Simulation summary

MnC12N4H8Se2Cl2 [P-1, no. 2]; r2SCAN+rVV10; electron effective mass along an axis tilted 21 degrees from [1−11]: 7.0 m_0; electron effective mass along an axis tilted 37 degrees from [11−1]: 7.7 m_0; electron effective mass along an axis tilted 6 degrees from [1−1−1]: 14 m_0
C4H5AgN2 [P2_1/c, no. 14]; r2SCAN+rVV10; electron effective mass along [100]: 1.6 m_0; conduction-band effective mass normal to the (001) plane: 1.9 m_0; electron effective mass along the b axis: 2.8 m_0
Rb4Th2(P2Se6)3 [P-1]; r2SCAN+rVV10; electron effective mass along an axis tilted 5 degrees from [1−10]: 1.8 m_0; electron effective mass in a direction tilted 7 degrees from the perpendicular to the ab plane: 13 m_0; electron effective mass along an axis tilted 8 degrees from [110]: 20 m_0
Li2MnH5 [Pmn2_1, no. 31]; r²SCAN; electron effective mass along [100]: 1.4 m_0; c-axis electron effective mass: 4.3 m_0; electron effective mass along the b axis: 7.9 m_0
Li4V(BO3)2 [Pnnm, no. 58]; r2SCAN+U; c-axis electron effective mass: 0.43 m_0; electron effective mass along the b axis: 0.81 m_0; electron effective mass along [100]: 0.83 m_0
RbLi3Np2S6 [C2/m, no. 12]; r2SCAN+rVV10; electron effective mass along the b axis: 4.8 m_0; electron effective mass along [100]: 16 m_0
SrSnTeO6 [P312]; r²SCAN; electron effective mass in the ab plane: 0.41 m_0; c-axis electron effective mass: 0.57 m_0
Sr2PtTiO6 [P2_1/c, no. 14]; r²SCAN; conduction-band effective mass normal to the (001) plane: 0.32 m_0; electron effective mass along [100]: 0.56 m_0; electron effective mass along the b axis: 0.58 m_0
MnPt2Se6 [C2/m]; r2SCAN+rVV10; m_e* at 9° from the (100) plane normal: 0.57 m_0; electron effective mass along the b axis: 0.83 m_0; effective mass of electrons at an angle of 9° to the crystallographic c axis: 1.2 m_0
AgBiSeF2 [Cmcm, no. 63]; r²SCAN; electron effective mass along [100]: 0.32 m_0; c-axis electron effective mass: 0.62 m_0; electron effective mass along the b axis: 0.71 m_0
LaNdAl2O6 [Imm2, no. 44]; r²SCAN; electron effective mass along [100]: 0.52 m_0; c-axis electron effective mass: 0.67 m_0; electron effective mass along the b axis: 0.71 m_0
Ca2FeN2 [Pnma]; r²SCAN; electron effective mass along the b axis: 0.52 m_0; electron effective mass along [100]: 3.9 m_0; c-axis electron effective mass: 11 m_0
K2Cd2Te2Se [C2/m, no. 12]; r2SCAN+rVV10; electron effective mass along the b axis: 0.20 m_0; m_e* at 8° from the (100) plane normal: 0.23 m_0; effective mass of electrons at an angle of 8° to the crystallographic c axis: 0.43 m_0
Pb4O(BO3)(PO4) [P2_1/c, no. 14]; r²SCAN; m_e* at 2° from the (100) plane normal: 0.49 m_0; effective mass of electrons at an angle of 2° to the crystallographic c axis: 1.1 m_0; electron effective mass along the b axis: 3.2 m_0
Dy3CuGeS7 [P6_3, no. 173]; r²SCAN; electron effective mass in the ab plane: 1.1 m_0; c-axis electron effective mass: 0.48 m_0
C14H12N2O2 [Pc, no. 7]; r2SCAN+rVV10; electron effective mass along the b axis: 6.4 m_0; electron effective mass along an axis tilted 21 degrees from [101]: 12 m_0
K2SnAsH [P2_1/m, no. 11]; r2SCAN+rVV10; electron effective mass along the b axis: 0.11 m_0; electron effective mass along an axis tilted 6 degrees from [10−1]: 0.25 m_0; m_e* at 22° from the (100) plane normal: 1.8 m_0
I2O5 (iodine(V) oxide) [P2_1/c, no. 14]; r²SCAN; conduction-band effective mass along the bc-plane normal: 0.53 m_0; c-axis electron effective mass: 1.3 m_0; electron effective mass along the b axis: 1.7 m_0
Rb2TmInI6 [R-3]; r2SCAN+rVV10; electron effective mass in the ab plane: 0.66 m_0; c-axis electron effective mass: 1.1 m_0
Tl3Nd2DyTe6 [C2/m]; r2SCAN+rVV10; electron effective mass along [100]: 0.40 m_0; electron effective mass along the b axis: 0.45 m_0; conduction-band effective mass normal to the (001) plane: 3.8 m_0
CsGdMnSe3 [Cmcm, no. 63]; r2SCAN+rVV10; c-axis electron effective mass: 2.1 m_0; electron effective mass along [100]: 2.7 m_0; electron effective mass along the b axis: 24 m_0
RbGeIBr2 [P2_1/m, no. 11]; r2SCAN+rVV10; effective mass of electrons at an angle of 3° to the crystallographic a axis: 0.18 m_0; electron effective mass along the b axis: 1.3 m_0; electron effective mass in a direction tilted 3 degrees from the perpendicular to the ab plane: 4.3 m_0
SrCa2WO6 [R-3]; r²SCAN; electron effective mass in the ab plane: 1.7 m_0; c-axis electron effective mass: 1.4 m_0
ZnScInF6 [P312, no. 149]; r²SCAN; electron effective mass in the ab plane: 0.74 m_0; c-axis electron effective mass: 0.69 m_0